DFT results

B3N2P (I-4m2) ((110) biaxial strain, ε = -1.5%) was studied in r²SCAN, where its ε_zz (z normal to the (110) plane) equals 0.650 %.
NaCuC2 (P4/mmm) ((110) biaxial strain, ε = +2%) was studied in r²SCAN, where its ε_zz (z normal to the (110) plane) equals -0.687 %.